Calculated properties

1. Ge2 Hf1 O8 Zr1 (I-4): MACE-MPA-0 (machine-learned potential) unit-cell volume 257.2 Å³, number of atoms in the cell 24
2. α-quartz silicon dioxide: DFT (r2SCAN) volume of the unit cell (Z = 3) 113.8 Å³
3. rock-salt cesium chloride (Fm-3m): r2SCAN+rVV10 unit cell volume 331.9 Å³, number of formula units Z 4, volume per atom 41.49 Å³
4. Ti-Cu-Al compound Ti2CuAl2 (I4mm): GAM unit-cell volume (Z = 2) 151.0 Å³
5. iron tantalum nitride (FeTaN2) (P-6m2): DFT-PBE cell volume V 41.12 Å³, number of formula units Z 1, volume per atom 10.28 Å³
6. HfMoAs (P-62m): PET-OMat-S (machine-learned potential) volume of the conventional unit cell (9 atoms) 152.9 Å³
7. Sr3Mn2ZnP4 (P3m1): r2SCAN+rVV10 cell volume 238.2 Å³, number of atoms in the cell 10
8. Rh-Pt compound Rh3Pt (I4/mmm): DFT-PBEsol unit-cell volume (Z = 4) 222.1 Å³
9. CrN (chromium mononitride) (I4_1md): DFT (r2SCAN) volume of the conventional unit cell 66.00 Å³, number of formula units Z 4
10. silver bismuth oxide (AgBiO2) (C2/m): DFT-PBEsol conventional cell volume (16 atoms) 287.7 Å³, volume per atom 17.98 Å³
11. rock-salt titanium monocarbide: MEAM (force field) unit-cell volume (8 atoms) 86.35 Å³
12. LiCa2NSe (C2/m): DFT-PBEsol (remark: doubtful: it relaxed to a cell whose proportions differ from the given one's by over 8%) volume of the conventional unit cell (Z = 2) 180.9 Å³, volume per atom 18.09 Å³